| Crystal | Space group | Case | Method | Remark | Result | experiment |
|---|---|---|---|---|---|---|
| Cs2Ce2PaSe6 | C2/m | - | r²SCAN+rVV10 | - | E_above_hull 15 meV/atom; atomization energy per atom 4.94 eV per atom; ρ 5.08 g/cm³; energy of formation including the spin-orbit interaction -1.912 eV per atom | - |
| Ca<sub>8</sub>Mg<sub>2</sub>Ag | C2/m | - | r2SCAN | - | plasma frequency 3.23 eV; √⟨v_F²⟩ 3.57 ×10⁵ m/s; ρλ 18.7 ×10⁻¹⁶ Ω m²; minimum plasma frequency 3.10 eV; maximum plasma frequency 3.37 eV; resistivity × MFP along the best axis 18.0 ×10⁻¹⁶ Ω m² | - |
| Tutton salt Tl<sub>2</sub>Zn(SeO<sub>4</sub>)<sub>2</sub>·6H<sub>2</sub>O | - | - | r2SCAN | - | d<sub>NN</sub>(H–O) 0.98 Å; d<sub>NN</sub>(Se–O) 1.64 Å; d<sub>NN</sub>(Zn–O) 2.04 Å; d<sub>NN</sub>(Tl–O) 2.80 Å | - |
| rhombohedral CuCrO<sub>2</sub>(01-12) deposited on cubic KMgH<sub>3</sub>(110) | - | - | r²SCAN+rVV10 with HSE06 band edges | - | VBO (CuCrO<sub>2</sub> relative to KMgH<sub>3</sub>) 0.85 eV; CBO (CuCrO<sub>2</sub> relative to KMgH<sub>3</sub>) 0.49 eV | - |
| Y<sub>4</sub>Ni<sub>3</sub>Cu | Pmm2 | - | r2SCAN | - | principal component of the electric field gradient at the copper site -4.70 ×10²¹ V/m²; Cu-site field-gradient asymmetry parameter 0.70; unsigned quadrupole coupling constant (QCC) of Cu 25.0 MHz; highest NQR transition frequency for Cu 13.5 MHz | - |
| AuSn<sub>3</sub> | C2 | V<sub>Au</sub><sup>×</sup> defect (site 2 of 3), 32-atom cell, Sn-rich | MACE-MPA-0 (machine-learned potential) | - | formation energy E<sub>f</sub> 0.44 eV | - |
| shandite-type Pd<sub>3</sub>Pb<sub>2</sub>S<sub>2</sub> | - | - | r2SCAN | metallic, and in good metals electrons carry most of the heat | B/G 2.90; longitudinal speed of sound 3.28 km s⁻¹; transverse elastic wave velocity v<sub>t</sub> 1.59 km s⁻¹; Debye-averaged speed of sound 1.79 km s⁻¹; Debye temperature θ<sub>D</sub> 194 K; minimum lattice thermal conductivity κ<sub>min</sub> 0.48 W/(m K) | - |
| pirquitasite (Ag<sub>2</sub>ZnSnS<sub>4</sub>) | I-4 | p-type transport | r²SCAN+SOC | The undoped crystal's own electrons and holes change the coefficient by 10 μV/K or more up to 10¹⁸ per cm³ at 900 K, and the second set's often at heavier doping and lower temperature too. Those values hang on the gap, and on giving electrons and holes the same relaxation time. r2SCAN usually makes a gap too narrow. HSE06 gives these bands a gap of 1.63 eV | Seebeck coefficient (1e+18 cm⁻³ doping, 600 K) 660 uV/K; Seebeck coefficient (1e+19 cm⁻³ doping, 600 K) 463 uV/K; Seebeck coefficient (1e+20 cm⁻³ doping, 600 K) 278 uV/K; Seebeck coefficient (1e+21 cm⁻³ doping, 600 K) 128 uV/K | - |
| BiReO<sub>4</sub> | Cmcm | - | r2SCAN | - | ρλ product along the least favorable axis 673 ×10⁻¹⁶ Ω m² | - |
| Sr2Pd5Pt5 | Pmmm | - | r2SCAN | - | 4d orbital population per Pd atom (occupied states) 9.3; E<sub>F</sub>-referenced center of mass of the occupied Pd 4d partial DOS -2.64 eV; 5d orbital population per Pt atom (occupied states) 9.0; E<sub>F</sub>-referenced center of mass of the occupied Pt 5d partial DOS -3.04 eV | - |
| HfNbO₄ | I-4m2, #119 | - | r2SCAN | - | V/N 13.5 Å³ per atom | - |
| GdAuPb | F-43m | - | r2SCAN | - | Gd 5d projected DOS at the Fermi level (states/eV per Gd atom) 0.045; Gd 4f projected DOS at the Fermi level (states/eV per Gd atom) 0.003; Au 5d projected DOS at the Fermi level (states/eV per Au atom) 0.001; Pb 6s projected DOS at the Fermi level (states/eV per Pb atom) 0.00; Pb 6p projected DOS at the Fermi level (states/eV per Pb atom) 0.013 | - |
| BaAc<sub>2</sub>Tl<sub>3</sub> | P4/mmm | - | r2SCAN | - | unscreened Drude plasma energy 4.10 eV; unscreened plasma energy (minimum over polarisation directions) 3.31 eV; lowest plasmon frequency 9.58 eV; plasmonic quality factor −ε<sub>1</sub>/ε<sub>2</sub> at 633 nm 0.64; total solar absorptance of an opaque surface 36 %; T<sub>lum</sub> (film thickness 10 nm) 28 % | - |
| Li<sub>2</sub>Pd<sub>3</sub> | P6<sub>3</sub>/mmc | spin-orbit: if heavy | r2SCAN | - | ρ<sub>ph</sub>(300 K) along the most conductive axis 3.66 μΩ-cm; resistivity anisotropy ρ<sub>max</sub>/ρ<sub>min</sub> 8.56; phonon contribution to the resistivity at 77 K from Ziman's formula with the r2SCAN functional and any spin-orbit coupling (SOC) correction 0.85 μΩ-cm; temperature coefficient of the phonon-limited resistivity at 300 K (r2SCAN, with any spin-orbit correction) 0.363 % per K; electron Drude lifetime τ<sub>D</sub> at T = 300 K from r2SCAN, with spin–orbit correction if any 25.0 fs; plasma frequency ω<sub>p</sub> (r²SCAN, with any spin-orbit correction) 6.14 eV | - |
| Ba4Bi2O | P21/m | - | HSE06+SOC | - | thermoelectric power of the undoped crystal at 300 K with density-of-states scattering -911 uV/K; thermoelectric power of the undoped crystal at 600 K with density-of-states scattering -483 uV/K; thermoelectric power of the undoped crystal at 900 K with density-of-states scattering -319 uV/K | - |
| CaLa<sub>3</sub>Se<sub>4</sub> | Pm-3m | - | r²SCAN+rVV10 | - | reflectance (λ = 450 nm) 8 %; reflectance (λ = 550 nm) 18 %; reflectance (λ = 633 nm) 22 %; reflectance (λ = 650 nm) 24 % | - |
| CaAu<sub>6</sub>Si<sub>2</sub> | P4/mmm | - | r2SCAN | - | nearest-neighbour spacing d(Si–Si) 2.37 Å; d<sub>NN</sub>(Au–Si) 2.48 Å; nearest-neighbour spacing d(Au–Au) 2.93 Å; d<sub>NN</sub>(Ca–Au) 3.19 Å | - |
| BaPtTe | P6<sub>3</sub>/mmc | at 300 K | r²SCAN+rVV10 | metallic, and in good metals electrons carry most of the heat; the lattice part leaves out scattering by electrons, so may be too high | κ<sub>lat</sub> (a axis) 2.4 W/(m K); LTC along the b-axis 2.4 W/(m K); κ<sub>L</sub>,c 1.9 W/(m K) | - |
| BaAl<sub>2</sub>S<sub>4</sub> | Cccm | - | PBEsol | - | static ε<sub>r</sub> 8.1 | - |
| tetragonal Zn<sub>2</sub>TiO<sub>4</sub> | - | conduction electrons | r²SCAN+SOC | - | Seebeck coefficient (1e+18 cm⁻³ doping, 300 K) -575 uV/K; Seebeck coefficient (1e+19 cm⁻³ doping, 300 K) -378 uV/K; Seebeck coefficient (1e+20 cm⁻³ doping, 300 K) -191 uV/K; Seebeck coefficient (1e+21 cm⁻³ doping, 300 K) -61 uV/K | - |
| Sr<sub>3</sub>LaAl<sub>2</sub>Ta<sub>2</sub>O<sub>12</sub> | Pn-3m | - | r2SCAN | the magnetic order is undecided | magnetization M 0.05 μB per atom | - |
| YInO<sub>3</sub>/AgNb<sub>0.5</sub>Ta<sub>0.5</sub>O<sub>3</sub> on YInO<sub>3</sub>(001) | - | - | a dielectric-dependent hybrid+SOC | - | VBO (YInO3 relative to AgNb0.5Ta0.5O3) -0.572 eV; calculated band gap of YInO<sub>3</sub> 4.80 eV; calculated band gap of AgNb0.5Ta0.5O3 2.65 eV | - |
| HfTiC | P4/nmm | - | SCAN+rVV10 | - | E<sub>f</sub> -0.40 eV per atom | - |
| Zn(AsF<sub>6</sub>)F | Imma | - | r2SCAN | - | highest longitudinal-optic (LO) polar mode frequency 795 1/cm | - |
| anti-K2NiF4-type Ca<sub>4</sub>Sb<sub>2</sub>O | - | (001) surface plane | r²SCAN+rVV10 | - | E<sub>surf</sub> 0.57 J/m² | - |
| antifluorite K2Se | Fm-3m | on the r2SCAN+rVV10 structure | G₀W₀@r²SCAN | - | calculated direct band gap 4.18 eV | - |
| Na<sub>3</sub>Yb<sub>2</sub>CrO<sub>6</sub> | C2/m | - | r²SCAN+U | - | magnetization M 0.00 μB per atom | - |
| rhombohedral KLaO<sub>2</sub>(10-14) deposited on cubic SrTiO<sub>3</sub>(110) | - | - | r²SCAN+rVV10 with HSE06 band edges | - | VBO (KLaO<sub>2</sub> relative to SrTiO<sub>3</sub>) 1.46 eV; CBO (KLaO<sub>2</sub> relative to SrTiO<sub>3</sub>) 3.25 eV | - |
| C<sub>6</sub>H<sub>8</sub>MnN<sub>2</sub>O<sub>4</sub>S | Cmcm | - | r²SCAN+rVV10 | - | splitting between the top valence band and the next same-spin band 0.00 eV | - |
| La<sub>3</sub>Ga | Pm-3m | - | r2SCAN | - | principal component of the electric field gradient at the lanthanum site 16.5 ×10²¹ V/m²; La-site field-gradient asymmetry parameter 0.00; unsigned quadrupole coupling constant (QCC) of La 82.1 MHz; highest NQR transition frequency for La 17.6 MHz; principal component of the electric field gradient at the gallium site 0.00 ×10²¹ V/m² | - |
| beta-cristobalite SiO<sub>2</sub> | I-42d | - | HSE06+BSE | - | lowest direct exciton binding energy 1.381 eV; n(589 nm) with excitonic effects 1.550 | SiO2 (quartz, P3121): refractive index = 1.54 (rounded); SiO2 (α-quartz, P3121): exciton binding energy = 0.6 eV (single crystal, approximate, absorption edge minus first exciton peak) |
| MoWSe6 | C2/m | - | r2SCAN | - | V/N 22.2 Å³ per atom | - |